Computed values

Compound	Space group	Case	Functional	Result
MgMn<sub>5</sub>Se<sub>6</sub>	C2/m, #12	temperature: 300 K	r²SCAN	lattice thermal conductivity 3.2 W/(m K); isotopically pure lattice thermal conductivity 3.2 W/(m K); lattice thermal conductivity in 100 nm grains 2.2 W/(m K); lattice thermal diffusivity 1.6 mm²/s; isochoric heat capacity 1.99 MJ/(m³ K); heat capacity weighted anharmonic linewidth percent of frequency 3.7
CoC<sub>2</sub>O<sub>4</sub>·4H<sub>2</sub>O	P-1, #2	-	r2SCAN+U+rVV10	bulk over shear modulus 2.10; longitudinal sound speed 4.40 km/s; transverse sound speed 2.37 km/s; mean sound speed 2.65 km/s; Debye temperature 382 K; minimum lattice thermal conductivity 1.2 W/(m K)
YScO3	P63cm	at 600 K	r²SCAN	lattice thermal conductivity 5.8 W/(m K); isotopically pure lattice thermal conductivity 5.8 W/(m K); lattice thermal conductivity in 100 nm grains 4.2 W/(m K); lattice thermal diffusivity 2.0 mm²/s; isochoric heat capacity 2.90 MJ/(m³ K); heat capacity weighted anharmonic linewidth percent of frequency 3.8
Ti2NbWC3	Cm	+1.2% biaxial strain in the (001) plane	r²SCAN	theoretical band gap 0.0 eV